Computed values

crystal	symmetry	functional	result	experiment
AlCNS2	P-1	r2SCAN+rVV10	ρ_calc 2.22 g cm⁻³; atomisation energy per atom 4.97 eV per atom	-
As2HgRb4	R-3m	HSE06 hybrid DFT	theoretical bandgap 1.19 eV	-
Cu3NbPdS4	P-43m	DFT (PBE)	formation energy per atom -0.47 eV per atom	-
Br2KO4Sb3	Amm2	G0W0 with spin-orbit coupling	theoretical bandgap 3.18 eV	-
LaF3	Pmmn	r2SCAN meta-GGA	ρ_calc 6.41 g cm⁻³; atomisation energy per atom 6.06 eV per atom	LaF3 (P-3c1): density 5.941 g/cm³ (single crystal), cohesive energy 6.13 eV per atom (heats of formation)
fcc palladium	-	DFT (PBEsol)	C44 75.84 GPa; Drude plasma energy ħω_p averaged over directions 7.460 eV; mean ρ0 × λ over crystal directions 4.076 10⁻¹⁶ Ω m²; ν_VRH 0.380; polycrystalline longitudinal elastic wave velocity vl 4.758 km s⁻¹; isotropic aggregate VS 2.094 km s⁻¹	C44 71.7 GPa (single crystal), plasma energy 5.67 eV (from infrared Drude fit, optical), Poisson's ratio 0.39 (fcc), longitudinal speed of sound 4.68 km/s, transverse speed of sound 1900 m/s (fcc)
Cd2Na2O6Te	C2/m	r2SCAN+rVV10	magnetization M 0.00 μB/atom	-
LiMnVCl6	P312	r2SCAN+U+rVV10	formation energy per atom -1.67 eV per atom	-
In4Sn	P3m1	DFT (PBEsol)	magnetization M 0.00 μB/atom	-
Na2S3Sn	C2/m	r2SCAN+rVV10	formation energy per atom -1.05 eV per atom	-
L12 AuPd3	Pm-3m	PET-OMAD-S (machine-learned potential)	Hill shear modulus 39.98 GPa; modulus of elasticity (Hill average) 111.4 GPa; highest zone-center phonon frequency of the computed cell 209.1 cm⁻¹; ΔH_mix from the Fm-3m end members Pd and Au -50.94 meV per atom; ν_VRH 0.393; polycrystalline longitudinal elastic wave velocity vl 3.996 km s⁻¹	-
ordered Cs0.5Li0.5Cl	I-4m2	HSE06 hybrid DFT	theoretical lowest direct bandgap 6.94 eV	-
InNb4Ti	Cmmm	anisotropic Eliashberg theory in r2SCAN	anisotropic Migdal–Eliashberg critical temperature Tc calculated with r²SCAN 4.9 K	-
H4KN2Na	Pm	PBE0	theoretical smallest direct gap 4.228 eV	-
Mg2SiSe4	Pnma	HSEsol	formation energy per atom -1.07 eV per atom	-
chrysoberyl-type beryllium chromite	-	r2SCAN meta-GGA	magnetization M 0.00 μB/atom	-